First-principles data

KAg3Se2 (C2/m) by r2SCAN+rVV10 → mass density 6.21 g cm⁻³, decomposition energy (negative if stable) 12 meV atom⁻¹, atomization energy per atom 3.12 eV atom⁻¹
VBeK2F6 (Fm-3m) by r2SCAN+U → mass density 3.57 g cm⁻³, decomposition energy (negative if stable) 109 meV atom⁻¹
CoCs4O2Te (I41/amd) by r2SCAN → mass density 3.55 g cm⁻³, atomization energy per atom 3.18 eV atom⁻¹
Cs2Si2Se5 (C2/c) by r2SCAN+rVV10 → mass density 4.01 g cm⁻³, decomposition energy (negative if stable) 58 meV atom⁻¹, atomization energy per atom 3.69 eV atom⁻¹
ScAlN2 (R-3m) by PBEsol → mass density 4.261 g cm⁻³, average nearest-neighbor distance 2.111 angstrom, lattice parameter a 3.032 angstrom, length of lattice vector c 14.68 angstrom, average nearest-neighbor distance at the 6-coordinate Al site 2.085 angstrom
inverse Heusler Mn2RuSn (F-43m) by r2SCAN → mass density 8.86 g cm⁻³, atomization energy per atom 4.13 eV atom⁻¹, DOS(EF) 0.73 per eV per atom
BaMgSn2 (Cmcm) by r2SCAN → mass density 5.22 g cm⁻³, decomposition energy (negative if stable) 50 meV atom⁻¹, atomization energy per atom 3.14 eV atom⁻¹, DOS(EF) 0.27 per eV per atom
monoclinic rhenium(IV) oxide by r2SCAN → mass density 11.14 g cm⁻³, decomposition energy (negative if stable) 86 meV atom⁻¹, atomization energy per atom 5.97 eV atom⁻¹, DOS(EF) 0.09 per eV per atom; vs experiment: density 11.4 g/cm³ (distorted rutile)
CaB2O3F2 (P31m) by PBE → mass density 3.14 g cm⁻³, decomposition energy (negative if stable) 67 meV atom⁻¹, atomization energy per atom 6.14 eV atom⁻¹
FeOCl-type zirconium nitride iodide by r2SCAN+rVV10 → mass density 5.30 g cm⁻³, decomposition energy (negative if stable) -130 meV atom⁻¹, atomization energy per atom 5.74 eV atom⁻¹; vs experiment: density 5.31 g/cm³ (FeOCl type, X-ray density, X-ray powder diffraction)
Hf2In3CCl2 (P-3m1) by r2SCAN+rVV10 → mass density 7.56 g cm⁻³, decomposition energy (negative if stable) 35 meV atom⁻¹, atomization energy per atom 5.00 eV atom⁻¹, DOS(EF) 0.28 per eV per atom
Al2SrSi2 (P-3m1) by r2SCAN → mass density 2.91 g cm⁻³, decomposition energy (negative if stable) -63 meV atom⁻¹, atomization energy per atom 4.02 eV atom⁻¹, DOS(EF) 0.08 per eV per atom